orthorhombic Br6NaO2Os2 (space group Immm) by rev-vdW-DF2 → single-layer E_vac − E_VBM (E_vac − E_F for a metal) 6.13 eV, total magnetic moment per area of an isolated single layer 0 μB per nm², theoretical bulk-to-monolayer band-gap widening 0.00 eV, vacuum level offset ΔE_vac between the two sides of an isolated layer 0.00 eV